SrZnGa2Ge [Imm2] by DFT-r2SCAN → absorptive part of the interband relative permittivity at 3 eV 19, absorptive part of the interband relative permittivity at 5 eV 6.2
GaAl4N2P3 [I-4m2], biaxially strained by +1.6% in the (001) plane by SG4 → average volume per atom 15.7 Å³ per atom
TaNb2Co2Mo [Cmmm] by DFT-HSE06 → lowest q = 0 optical phonon frequency ν_opt (minus sign if imaginary) 67.25 1/cm
TiMn2S6 [C2/m], under 2 GPa pressure by rev-vdW-DF2 → average volume per atom 17.2 Å³ per atom
GdVO3 [Pc] by r²SCAN+U → V quadrupolar coupling constant C_Q (absolute value) 10.2 MHz, V NQR frequency ν_NQR (highest line) 2.19 MHz
La6Rh2IrN [R3] by DFT-r2SCAN → unscreened free-carrier plasma energy ħω_p 0.83 eV, minimum unscreened plasma energy over polarizations 0.51 eV, lowest-energy plasmon 10.82 eV, solar absorptance α_s (opaque) 50 %, visible light transmission (VLT) through a 10 nm film 29 %, spectral width of the indefinite-permittivity range 0.00 eV
Rb2Li2RhO4 [C2/m], in the K2Li2RhO4 lattice by PBEsol+DMFT → largest paramagnetic-state d-shell local moment at long times 0.717 Bohr magnetons, largest instantaneous d-shell moment m_inst 1.404 Bohr magnetons
K2TiTeO6 [R3] by DFT-r2SCAN → electric field gradient V_zz at Ti 1.00 ×10²¹ V/m², η of the EFG at Ti 0.00, Ti quadrupolar coupling constant C_Q (absolute value) 5.94 MHz, Ti NQR frequency ν_NQR (highest line) 1.27 MHz, electric field gradient V_zz at Te -0.47 ×10²¹ V/m², η of the EFG at Te 0.00
Br3F [Cmc2_1] by DFT (LDA) → average volume per atom 23.6 Å³ per atom
MoRu3Al2 [P4/mmm], germanium-for-aluminum substitution (GeAl), 1-in-8 replacement by r²SCAN+rVV10 → substitution energy 0.77 eV
Cs2Ba3Cu2Sb2S10 [C2/m], phosphorus-for-sulfur substitution (PS), 8j site at (0.06, 0.14, 0.74) by DFT-HSE06 (remark: further charges may be stable) → (+1/0) defect level above the top of the valence band 0.24 eV, (+1/0) defect level below the bottom of the conduction band 2.17 eV, (0/-1) defect level above the top of the valence band 1.35 eV, (0/-1) defect level below the bottom of the conduction band 1.07 eV, (-1/-3) defect level above the top of the valence band 1.88 eV, (-1/-3) defect level below the bottom of the conduction band 0.53 eV
amorphous Zn77Al23 oxide by r²SCAN with HSE06's shift (remark: a learned potential made the glass) → refractive index n at λ = 633 nm 1.909
AgInSn [R3m] by optB88-vdW (remark: doubtful: it includes the strain energy of another functional's geometry) → formation energy 0.14 eV atom⁻¹
ordered PtS0.75SeTe0.25 [Cm], neutral selenium vacancy defect (VSe) (site 1 of 4), 24-site supercell by DFT-HSE06 → calculated occupied-unoccupied gap 0.000 eV
Cd32SnSe23S8 [Cm], non-spin-polarized by HSEsol → formation energy -0.67 eV atom⁻¹
LaAl(BO3)2 [C2/c] by r²SCAN+rVV10 → magnetic moment per atom 0.00 μB per atom